Q: What does r2SCAN+rVV10 give for amorphous Si<sub>0.93</sub>Zr<sub>0.07</sub>O<sub>2</sub> (remark: a learned potential made the glass)?
A: The density (d) is 2.414 g/cm^3, the Young modulus is 66.239 GPa, the average cation CN is 4.065, the mean bond length is 1.652 angstrom and the formation energy per atom is -2.996 eV/atom.